Calculated properties

Sb(0001) on ZrO2(101) (tetragonal zirconia structure) was studied in r2SCAN+rVV10 with HSE06 band edges, where its electron barrier equals 1.98 eV.
BiAsO3 [P21/m] was studied in r2SCAN+rVV10, where its shear modulus equals 20.5 GPa, its Young's modulus equals 51.4 GPa, its Poisson ratio equals 0.25, its density equals 6.84 g/cm³, its hydrostatic bulk modulus equals 24.9 GPa and its universal anisotropy index equals 3.8.
Within r2SCAN with HSE06 band edges, Cl_O in Ba2Ga6O11 [Pnnm] (site 4g at 0.06 0.3 0, in the growth that favours it most) (remark: further charges may be stable) is found to have a formation energy with Fermi level at valence band top (charge 0) of 3.04 eV and a formation energy with Fermi level at valence band top (charge -1) of 7.00 eV.
Within DFT-r2SCAN, Ca4N2ClF [R-3m] is found to have an energy above hull of 6 meV/atom, a cohesive energy of 4.55 eV/atom and a density of 2.95 g/cm³.